Simulation summary

GGA-PBEsol run on CsRb2I3 (P-3m1, no. 164) finished: direction-averaged hole mass mh (harmonic mean) = 1.083 m_e, GH = 4.97 GPa, Hill Young's modulus EH = 12.89 GPa, elastic stiffness c11 = 17.01 GPa, elastic stiffness c12 = 5.86 GPa
mTASK run on cubic perovskite potassium tantalate (remark: doubtful) finished: direction-averaged hole mass mh (harmonic mean) = 1.499 m_e
r²SCAN run on Li2RaSnSe4 (I-42m) finished: direction-averaged hole mass mh (harmonic mean) = 0.841 m_e
DFT-LDA run on KBaP (F-43m, no. 216), (110) in-plane biaxial strain of +1.2% (remark: doubtful) finished: direction-averaged hole mass mh (harmonic mean) = 1.125 m_e
DFT-LDA run on CuPN2 (I-42d) finished: direction-averaged hole mass mh (harmonic mean) = 1.682 m_e
r2SCAN+rVV10 run on GeSc4STe6 (P-3m1, no. 164) (remark: doubtful: the gap is so narrow that the bands may be inverted) finished: direction-averaged hole mass mh (harmonic mean) = 0.377 m_e
r²SCAN run on RaGaO6I (P312) finished: direction-averaged hole mass mh (harmonic mean) = 2.175 m_e
GGA-PBEsol run on GaAl2As3 (C222_1, no. 20) finished: direction-averaged hole mass mh (harmonic mean) = 0.184 m_e, GH = 40.59 GPa, Hill Young's modulus EH = 102.3 GPa, νH = 0.261, theoretical Vickers hardness (Hv, empirical model) = 6.129 GPa
rSCAN run on Al4P2AsSb (Pmm2, no. 25) finished: direction-averaged hole mass mh (harmonic mean) = 0.367 m_e
GLLB-SC run on I2Br (C2), -1% uniaxial strain along [100] (remark: doubtful) finished: direction-averaged hole mass mh (harmonic mean) = 1.025 m_e
optB88-vdW run on ScSb3SeTe5 (R3m, no. 160) (remark: doubtful: the gap is so narrow that the bands may be inverted) finished: direction-averaged hole mass mh (harmonic mean) = 0.233 m_e
r²SCAN run on Cd2SrBr6 (P-62m, no. 189) (remark: doubtful) finished: direction-averaged hole mass mh (harmonic mean) = 1.552 m_e